Simulation summary

1. GeAsP in P21: r²SCAN+rVV10 field gradient Vzz (Ge) 2.60 ×10²¹ V/m², field gradient's asymmetry (Ge) 0.05, quadrupole coupling size (Ge) 12.3 MHz, highest NQR line (Ge) 2.05 MHz, field gradient Vzz (As) -13.0 ×10²¹ V/m², field gradient's asymmetry (As) 0.86
2. RbAgRuBr6 in C2: r²SCAN+rVV10 energy above hull 81 meV/atom, cohesive energy 2.87 eV/atom, density 4.27 g/cm³